First-principles data

Ti2As(001) surface (I4/mmm), 21.1 Å thin film by DFT (r2SCAN) → computed electronic band gap 0.00 eV
Cs4RbReO6 (C2/m) by DFT (r2SCAN) → computed electronic band gap 2.64 eV
Hf2IrAl5 (C2/m), using the Ti2IrAl5 cell parameters by r2SCAN+D3(BJ)-ATM → computed electronic band gap 0.00 eV
NaLi2Ti4O8 (P-4m2) by DFT (r2SCAN) → computed electronic band gap 0.00 eV
Ni6Zn2N (Fm-3m) by hybrid DFT (HSE06) → computed electronic band gap 0.00 eV
(SCl3)(ICl4) (P2_1/c) by HSE06+D3 → computed electronic band gap 2.97 eV
Pt2Rh3Au4 (Fmm2) by PBEsol+DMFT → computed electronic band gap 0.00 eV
ZrTaAs2 (P-6m2) by hybrid DFT (HSE06) → computed electronic band gap 0.00 eV
Sr4MnTi3O12 (Im-3m) by r2SCAN+U → computed electronic band gap 1.95 eV
GeSb (Pmna), using the SnSb cell parameters by hybrid DFT (HSE06) → computed electronic band gap 0.00 eV
LiFe2Pt9 (P4/mmm) by DFT (r2SCAN) → computed electronic band gap 0.00 eV
CoPtNi2Si4 (I4mm), (001) plane strained biaxially by +1.2% by DFT (r2SCAN) → computed electronic band gap 0.00 eV
W2MoTe2Se4 (P3m1) by hybrid DFT (HSE06) → computed electronic band gap 0.81 eV
YbPt (Pm-3m), (111) plane strained biaxially by -1.2% by MGGAC (remark: 4f levels left out) → computed electronic band gap 0.00 eV
ordered SnPtS3Te0.5Se0.5 (P1) by HSE06+D3(BJ) → computed electronic band gap 0.89 eV
ordered BaCu2In1.5Ga0.5 (P-4m2) by DFT (LDA) → computed electronic band gap 0.00 eV
La4InGa (C2/m) by DFT (r2SCAN) → computed electronic band gap 0.00 eV
Ta10CoIr (C2/m) by DFT (r2SCAN) → computed electronic band gap 0.00 eV
Na3Pu3VS8 (R-3m) by hybrid DFT (HSE06) → computed electronic band gap 0.00 eV
BiInS (C2/m) by hybrid DFT (HSE06) → computed electronic band gap 0.71 eV
LiO2F (P4_2/ncm) by HSE06+D3(BJ) → computed electronic band gap 3.71 eV
CsNbB2O6 (Pmn2_1), based on the r2SCAN crystal structure by an optimally tuned hybrid with spin-orbit coupling → computed electronic band gap 5.76 eV
ZrIrLiAl (F-43m), using the ZrIrCuAl cell parameters by HSE12s → computed electronic band gap 0.00 eV
InScO3(11-20) surface (R3m), 5.1 Å thin film by DFT (r2SCAN) → computed electronic band gap 2.39 eV